First-principles data

Within r2SCAN, LaAlB2O6 [R-3, #148] is found to have a static relative permittivity of 15.0.
Within r²SCAN+D3(BJ), Zn5S2Se2Te [R3m] (remark: doubtful) is found to have a static relative permittivity of 9.4.
Cr2VS4 [Cm, #8] was studied in r²SCAN and HSE06, where its static relative permittivity equals 14.9.
Ba3Ga4O9 [P-1, #2] was studied in r2SCAN, where its static relative permittivity equals 10.2.
Sr(BF4)2 [P-3m1, #164] was studied in r²SCAN and r²SCAN+rVV10, where its static relative permittivity equals 4.5.
LiRuF6 [R-3, #148] was studied in r²SCAN and HSE06, where its static relative permittivity equals 5.9.
Measurements on unstrained LiNbO3 (R3c) find a static permittivity of 28 (single crystal, along polar axis). Within r2SCAN, ferroelectric LiNbO3 [R3c, #161] (+2% biaxial strain parallel to (0001)) is found to have a static relative permittivity of 38.0.
MgHgZn2Se4 [I-42m, #121] was studied in r²SCAN and r²SCAN+rVV10, where its static relative permittivity equals 10.7.